Computed values

## La6O8Se (R-3)
DFT (r2SCAN) results
elastic constant C11: 145 GPa
elastic constant C12: 51.1 GPa
elastic constant C13: 22.9 GPa
elastic constant C33: 71.0 GPa
elastic constant C44: 45.7 GPa
elastic constant C14: 4.4 GPa

## Mg4TiNb3N8 (R-3m)
DFT (r2SCAN) results
elastic constant C11: 487 GPa
elastic constant C12: 114 GPa
elastic constant C13: 94.9 GPa
elastic constant C33: 435 GPa
elastic constant C44: 128 GPa
elastic constant C14: 1.7 GPa

## Zr3IrCu2 (Cmmm)
DFT (r2SCAN) results
elastic constant C11: 208 GPa
elastic constant C12: 97.1 GPa
elastic constant C13: 135 GPa
elastic constant C22: 176 GPa
elastic constant C23: 126 GPa
elastic constant C33: 192 GPa

## Sr2Zn3Ga5 (Ibam)
DFT (r2SCAN) results
elastic constant C44: 48.2 GPa
elastic constant C55: 43.3 GPa
elastic constant C66: 42.8 GPa

## C12H10CoN6O6 (P21/c)
r²SCAN+rVV10 results
elastic constant C44: 6.4 GPa
elastic constant C55: 36.2 GPa
elastic constant C66: 0.8 GPa
elastic constant C15: -9.8 GPa
elastic constant C25: 6.8 GPa
elastic constant C35: -2.6 GPa

## MgGa2Te4 (R-3m)
r²SCAN+rVV10 results
elastic constant C11: 70.3 GPa
elastic constant C12: 27.4 GPa
elastic constant C13: 11.0 GPa
elastic constant C33: 43.1 GPa
elastic constant C44: 11.3 GPa
elastic constant C14: -1.0 GPa

## Ca4HfTa3N8 (R-3m)
DFT (r2SCAN) results
elastic constant C11: 429 GPa
elastic constant C12: 96.6 GPa
elastic constant C13: 100 GPa
elastic constant C33: 398 GPa
elastic constant C44: 147 GPa
elastic constant C14: -17.3 GPa

## D022 HfAl3
DFT (r2SCAN) results
elastic constant C11: 205 GPa
elastic constant C12: 95.0 GPa
elastic constant C13: 50.5 GPa
elastic constant C33: 229 GPa
elastic constant C44: 102 GPa
elastic constant C66: 139 GPa

## Si2NCl5 (P21/c)
r²SCAN+rVV10 results
elastic constant C11: 13.6 GPa
elastic constant C12: 6.5 GPa
elastic constant C13: 6.0 GPa
elastic constant C22: 15.7 GPa
elastic constant C23: 2.1 GPa
elastic constant C33: 23.2 GPa

## GaSe2 (P-1)
r²SCAN+rVV10 results
elastic constant C45: 3.6 GPa
elastic constant C46: 5.2 GPa
elastic constant C56: 2.6 GPa

## aubertite (CuAl(SO4)2Cl·14H2O)
r²SCAN+rVV10 results
elastic constant C24: -1.8 GPa
elastic constant C25: 1.9 GPa
elastic constant C26: -4.4 GPa
elastic constant C34: -2.7 GPa
elastic constant C35: 1.6 GPa
elastic constant C36: -1.2 GPa

## Hg4TeSe2S (I-42m)
r²SCAN+rVV10 results
elastic constant C13: 43.8 GPa
elastic constant C33: 60.9 GPa
elastic constant C44: 19.8 GPa
elastic constant C66: 18.3 GPa

## La2NiIr (P21/m)
DFT (r2SCAN) results
elastic constant C44: 18.6 GPa
elastic constant C55: 21.4 GPa
elastic constant C66: 31.6 GPa
elastic constant C15: -2.2 GPa
elastic constant C25: -0.1 GPa
elastic constant C35: -4.9 GPa

## GdCu2O4 (C2/c)
DFT (r2SCAN) results
elastic constant C11: 231 GPa
elastic constant C12: 118 GPa
elastic constant C13: 125 GPa
elastic constant C22: 397 GPa
elastic constant C23: 125 GPa
elastic constant C33: 222 GPa

## In5Ga (Cmmm)
DFT (r2SCAN) results
remark: elastically unstable
elastic constant C11: 42.5 GPa
elastic constant C12: 38.4 GPa
elastic constant C13: 37.4 GPa
elastic constant C22: 55.4 GPa
elastic constant C23: 41.1 GPa
elastic constant C33: 56.2 GPa

## ZnSiO3 (Ibam)
DFT (r2SCAN) results
remark: elastically unstable
elastic constant C44: 23.5 GPa
elastic constant C55: -11.5 GPa
elastic constant C66: 54.1 GPa